Mg4CoNi3Si4 (P-42m) was studied in r²SCAN, where its unit cell volume (12 atoms) equals 178.2 Å³. Al6 Co1 Ir2 Nb1 Ti2 (Amm2) was studied in GGA-PBEsol, where its unit cell volume (24 atoms) equals 344.8 Å³. Zn2SSe (Pm) was studied in PET-OMat-S (machine-learned potential), where its unit cell volume equals 350.2 Å³ and its number of formula units Z equals 4. Within r²SCAN+U, FeF4 (I41/a) is found to have a unit cell volume of 502.0 Å³, a number of formula units Z of 8 and a volume per atom of 12.55 Å³. ordered Zr5Cu2In0.5Ga0.5 (Cmmm) was studied in GGA-PBEsol, where its unit cell volume equals 597.5 Å³ and its number of atoms in the cell equals 32. Ag1 Re1 (Cmmm) was studied in TPSS, where its unit cell volume equals 63.35 Å³ and its number of formula units Z equals 2. Within GGA-PBEsol, Zr2CTl MAX phase is found to have a unit cell volume (8 atoms) of 144.5 Å³. Within r²SCAN, Ga8 In1 (I4/mmm) is found to have a unit cell volume (18 atoms) of 338.9 Å³ and a volume per atom of 18.83 Å³. B2 Rh3 Sc1 (P6/mmm) was studied in GGA-PBEsol, where its unit cell volume equals 74.24 Å³ and its number of formula units Z equals 1. ordered In0.5Ga1.5O3 (Cm) was studied in TPSS, where its unit cell volume equals 237.6 Å³ and its number of atoms in the cell equals 20. Mg3Pt2Cd2 (R-3m) was studied in r²SCAN, where its unit cell volume (hexagonal axes, 21 atoms) equals 399.6 Å³. Within HSE06+D3, Cs1 Te3 Y1 Zn1 (Cmcm) is found to have a unit cell volume of 807.6 Å³ and a number of atoms in the cell of 24. Mo1 O8 V2 (Pmn21) was studied in r²SCAN, where its unit cell volume (22 atoms) equals 289.5 Å³ and its volume per atom equals 13.16 Å³. C3 In4 (R-3m) was studied in SevenNet-0 (machine-learned potential), where its unit cell volume (hexagonal axes, Z = 3) equals 349.9 Å³ and its volume per atom equals 16.66 Å³. Within r²SCAN+rVV10, Ge2 La1 Mn2 (Fmmm) is found to have a unit cell volume of 397.2 Å³, a number of atoms in the cell of 20 and a volume per atom of 19.86 Å³. Ga1 In1 Te1 (Imma) was studied in r²SCAN, where its unit cell volume equals 345.0 Å³ and its number of formula units Z equals 4. Within LDA, wurtzite AlP (P63mc) is found to have a unit cell volume of 80.03 Å³ and a number of formula units Z of 2. Within SevenNet-0 (machine-learned potential), Ge2 Se1 Sn2 Te3 (P-1) is found to have a unit cell volume of 229.8 Å³ and a number of formula units Z of 1. Within rVV10, ZrSn2S5Se (P3m1) is found to have a unit cell volume of 216.0 Å³ and a number of formula units Z of 1. Within vdW-DF2, Al1 Na1 Se4 Si1 (I-4) is found to have a unit cell volume of 408.3 Å³ and a number of atoms in the cell of 14. Within r²SCAN+rVV10, InGaSeS2 (Cmc21) is found to have a unit cell volume (20 atoms) of 466.8 Å³ and a volume per atom of 23.34 Å³. Cu1 Ge4 Rb3 (Pmmn) was studied in r²SCAN, where its unit cell volume equals 512.5 Å³ and its number of formula units Z equals 2. Within HSE12s, Ba2Pt2Pd2P3 (I-4m2) is found to have a unit cell volume of 362.0 Å³, a number of formula units Z of 2 and a volume per atom of 20.11 Å³. chalcopyrite ZnSiP2 (I-42d) was studied in MACE-MPA-0 (machine-learned potential), where its unit cell volume equals 313.4 Å³ and its number of formula units Z equals 4. Ge4 Ta1 V1 (C2/m) was studied in LDA, where its unit cell volume (Z = 2) equals 179.5 Å³. Ag1 Cu1 F5 (Cmcm) was studied in r²SCAN+rVV10, where its unit cell volume (28 atoms) equals 405.2 Å³. F1 P1 Zn2 (P-6m2) was studied in r²SCAN, where its unit cell volume equals 66.61 Å³ and its number of atoms in the cell equals 4. Au5Cu (Pmmm) was studied in HSE06, where its unit cell volume (Z = 1) equals 100.0 Å³. Mg1 Pb1 Sn2 Te4 (P2/m) was studied in r²SCAN0, where its unit cell volume (8 atoms) equals 249.4 Å³. Ta (Im-3m) was studied in r²SCAN, where its unit cell volume (2 atoms) equals 36.11 Å³. Within PET-OMAD-S (machine-learned potential), Al4 As1 N3 (P-43m) is found to have a unit cell volume of 104.6 Å³ and a number of formula units Z of 1. Within PET-OMat-S (machine-learned potential), Ta2Mo3 (R-3m) is found to have a unit cell volume (hexagonal axes) of 249.8 Å³, a number of formula units Z of 3 and a volume per atom of 16.66 Å³.